{"formula": "olivine-type Mg₂SiS₄", "case": "magnesium-on-silicon antisite defect (Mg_Si)", "xc": "r²SCAN with HSE06 band edges", "remark": "further charges may be stable", "(+3/+2) defect level below the bottom of the conduction band [eV]": 3.78, "(-1/-2) defect level above the top of the valence band [eV]": 1.41, "(-1/-2) defect level below the bottom of the conduction band [eV]": 2.62}